| crystal | symmetry | method | spin-wave bandwidth from exchange constants fitted to magnetic orderings [meV] | Weiss constant from a fit to ordered spin states [K] | mean-field TC or TN from Jij fitted to spin-configuration energies [K] |
|---|---|---|---|---|---|
| CrSSe | C2/m, monoclinic | r²SCAN+rVV10 fit to orders | 192 | 608 | 608 |